r2SCAN gives triclinic Ca5MgFe4C12O36 [P-1, No. 2] a largest atomic moment of 3.85 μB, a magnetisation of 0.00 T and a lead of parallel spins over the best other order of -24 meV per magnetic atom.

r2SCAN predicts that rhombohedral Mn3TcSi4 [R3, No. 146] has a largest atomic moment of 2.60 μB, a magnetisation of 0.88 T, a size of the spin polarisation at Fermi level of 10 % and a lead of parallel spins over the best other order of 32 meV per magnetic atom.